Computed values

| compound | space group | functional | wavenumber of the most intense infrared band [cm⁻¹] | maximum IR mode intensity [km/mol] | sum of IR intensities [km/mol] | maximum polar-mode LO frequency ω$_{LO}$ [cm⁻¹] |
|---|---|---|---|---|---|---|
| CsH$_3$O$_6$P$_2$ | P$\bar{1}$ | DFT-r2SCAN | 1785 | 5400 | 22382 | 2920 |
| SSe$_4$Sr$_5$ | I4/mmm | r2SCAN+rVV10 and r2SCAN | 148 | 1111 | 2264 | 259 |
| Pb2HgO2Cl2 | C2/m | r2SCAN+rVV10 and r2SCAN | 284 | 737 | 3112 | 604 |
| UO2(IO3)2 | P21/c | DFT-r2SCAN | 654 | 1606 | 9857 | 962 |
| Ruddlesden-Popper BaFe$_2$La$_2$O$_7$ | - | r2SCAN+U and HSE06 | 309 | 4268 | 12453 | 655 |
| CdO$_{14}$P$_4$V$_2$ | P$\bar{1}$ | r2SCAN+U and HSE06 | 1057 | 2961 | 19963 | 1311 |
| C$_7$H$_3$N$_2$NaO$_6$ | P3$_1$21 | r2SCAN+rVV10 and r2SCAN | 1641 | 597 | 5386 | 3246 |
| As$_3$Sr$_2$Zn$_2$ | C2/m | DFT-r2SCAN | 170 | 389 | 1712 | 222 |
| CaN$_2$OW | P1 | DFT-r2SCAN | 742 | 1574 | 12617 | 1074 |
| Ag$_3$NO$_3$Se | R3c | DFT-r2SCAN | 756 | 1215 | 3162 | 794 |